rock-salt CsBr [Fm-3m, #225]
functional: PET-OMAD-S (machine-learned potential)
Hill shear modulus: 5.51 GPa
aggregate Young's modulus Y (VRH): 14.36 GPa
C11: 28.60 GPa
C12: 3.80 GPa
C44: 2.98 GPa
maximum phonon frequency at Γ (simulation cell): 73.07 cm-1
experimental value: CsBr (cubic, Pm-3m): shear modulus 8.8 GPa (polycrystal, 293 K), Young's modulus 23 GPa (polycrystal, 293 K)

trigonal SnPb2S3 [P-3m1, #164]
functional: PET-OMAD-S (machine-learned potential)
Hill shear modulus: 25.35 GPa
aggregate Young's modulus Y (VRH): 65.58 GPa
C11: 86.52 GPa
C12: 27.68 GPa
C13: 44.59 GPa
C33: 68.99 GPa

tetragonal Zn2BeSe3 [I-4m2, #119]
functional: DFT-PBEsol
Hill shear modulus: 34.16 GPa
aggregate Young's modulus Y (VRH): 88.04 GPa
C11: 121.0 GPa
C12: 31.03 GPa
C13: 54.77 GPa

monoclinic Sn3S5Se [Cm, #8]
functional: PET-OMat-S+D3(BJ) (machine-learned potential)
Hill shear modulus: 19.43 GPa
aggregate Young's modulus Y (VRH): 49.14 GPa
ν_H: 0.265